{"formula": "rhombohedral Cd2Zn3O5", "sg": "R3m", "xc": "r²SCAN", "volume of the conventional unit cell (hexagonal axes) [Å³]": 403.0, "number of formula units Z": 3}
{"formula": "rhombohedral Ca2Pd3Au", "sg": "R-3m", "xc": "PET-OMat-S (machine-learned potential)", "unit-cell volume (hexagonal axes, 18 atoms) [Å³]": 357.9}
{"formula": "monoclinic ErHfZnSi2", "sg": "C2/m", "xc": "r²SCAN", "unit-cell volume [Å³]": 1436, "number of atoms in the cell": 80}
{"formula": "Nb5Mn", "sg": "P4/mmm", "xc": "MACE-MPA-0 (machine-learned potential)", "unit cell volume [Å³]": 102.0, "number of atoms in the cell": 6, "volume per atom [Å³]": 17.00}
{"formula": "triclinic AgCu2ZrCl8", "sg": "P-1", "xc": "r2SCAN+rVV10", "cell volume (12 atoms) [Å³]": 281.5, "volume per atom [Å³]": 23.46}
{"formula": "orthorhombic Si2C5", "sg": "Pna21", "xc": "r²SCAN", "unit cell volume (28 atoms) [Å³]": 344.1}
{"formula": "hexagonal molybdic oxide", "sg": "P63/mcm", "xc": "r2SCAN+U", "unit cell volume (Z = 6) [Å³]": 363.8}
{"formula": "BaAgBi", "sg": "P63/mmc", "xc": "r²SCAN", "conventional cell volume [Å³]": 201.2, "number of formula units Z": 2, "volume per atom [Å³]": 33.54}
{"formula": "monoclinic V7O15", "sg": "Cm", "xc": "r2SCAN+U", "unit cell volume (Z = 2) [Å³]": 603.2, "volume per atom [Å³]": 13.71}
{"formula": "tetragonal InGe2Sb", "sg": "I-42d", "xc": "r2SCAN+rVV10", "cell volume [Å³]": 461.8, "number of formula units Z": 4, "volume per atom [Å³]": 28.86}
{"formula": "tetragonal MgBeSe2", "sg": "I-42d", "xc": "GGA-PBEsol", "cell volume [Å³]": 337.0, "number of atoms in the cell": 16}
{"formula": "orthorhombic ordered YAs0.25P0.5Sb0.25", "sg": "Cmmm", "xc": "GGA-PBEsol", "volume of the conventional unit cell [Å³]": 384.4, "number of atoms in the cell": 16}
{"formula": "orthorhombic ordered Sn0.25Si0.75O2", "sg": "Fmm2", "xc": "SevenNet-0 (machine-learned potential)", "volume of the conventional unit cell [Å³]": 975.1, "number of atoms in the cell": 48}
{"formula": "monoclinic Bi8Pd3Rh", "sg": "C2/m", "xc": "r2SCAN+D3(BJ)-ATM", "unit cell volume [Å³]": 587.9, "number of formula units Z": 2}
{"formula": "BaV2F6", "sg": "P-31m", "xc": "r2SCAN+U", "volume of the conventional unit cell (9 atoms) [Å³]": 146.2}
{"formula": "monoclinic U2O3Cl4", "sg": "C2/m", "xc": "r2SCAN+rVV10", "unit-cell volume [Å³]": 815.8, "number of atoms in the cell": 36}
{"formula": "CdNi2F9", "sg": "P1", "xc": "r2SCAN+U", "conventional cell volume [Å³]": 142.2, "number of formula units Z": 1}
{"formula": "Cu2InGaTe4", "sg": "I-42m", "xc": "r2SCAN+rVV10", "cell volume (16 atoms) [Å³]": 453.0}
{"formula": "orthorhombic LaPd2SiH", "sg": "Cmcm", "xc": "r²SCAN", "unit cell volume (Z = 4) [Å³]": 319.0}
{"formula": "monoclinic Cu3Au2Sn", "sg": "C2", "xc": "PET-OMAD-S (machine-learned potential)", "cell volume [Å³]": 180.3, "number of formula units Z": 2, "volume per atom [Å³]": 15.02}
{"formula": "Sr2Cu3NiAs4", "sg": "C222", "xc": "GGA-PBE", "cell volume [Å³]": 381.6, "number of formula units Z": 2, "volume per atom [Å³]": 19.08}
{"formula": "CrMoN2", "sg": "P-3m1", "xc": "PET-MAD-S 1.6 (machine-learned potential)", "volume of the conventional unit cell (Z = 1) [Å³]": 36.16, "volume per atom [Å³]": 9.039}
{"formula": "Ruddlesden–Popper Ba3Zr2O7", "xc": "r²SCAN", "unit cell volume (Z = 2) [Å³]": 386.3}
{"formula": "rhombohedral CdGePAs", "sg": "R3m", "xc": "GGA-PBEsol", "volume of the conventional unit cell (hexagonal axes, 12 atoms) [Å³]": 289.7}